the Au-Ni compound AuNi$_7$ [Fm-3m] was studied in PBEsol+DMFT, where its electronic heat capacity coefficient γ equals 183.68 mJ/(mol K²).

As measured, unstrained PrNi5 (P6/mmm) has a Sommerfeld coefficient of 37.02 mJ/(mol K²) (calorimetry). the Pr-Ni compound PrNi$_5$ [P6/mmm] ((0001) plane strained biaxially by +2.4%) was studied in PBEsol+DMFT, where its electronic heat capacity coefficient γ equals 38.268 mJ/(mol K²).